Task: estimate the r2SCAN result for CaLi (space group Pm-3m, #221).
Answer: unit cell volume (2 atoms) 64.21 Å³

Task: estimate the LDA result for fcc platinum.
Answer: unit cell volume (4 atoms) 58.80 Å³

Q: What does r2SCAN give for LaRhP (space group I41md)?
A: The unit cell volume is 246.6 Å³ and the number of atoms in the cell is 12.

Q: What does r²SCAN+rVV10 give for RbTaOBr2Cl2 (space group C2, #5)?
A: The unit cell volume (Z = 2) is 374.5 Å³.

Task: estimate the MACE-MPA-0 (machine-learned potential) result for In2SbBi (space group I-42d, #122).
Answer: unit cell volume 602.7 Å³ and number of atoms in the cell 16

Task: estimate the MS-B86bl result for Hf3Rh2CoAl3 (space group P-62m, #189).
Answer: unit cell volume 146.4 Å³ and number of atoms in the cell 9

Q: What does Stillinger-Weber (force field) give for ordered ZnS0.8Te0.2 (space group I-4m2, #119)?
A: The unit cell volume (20 atoms) is 433.6 Å³.

Q: What does r2SCAN give for Sr2ZnAs2 (space group Pmmn, #59)?
A: The unit cell volume (10 atoms) is 271.3 Å³ and the volume per atom is 27.13 Å³.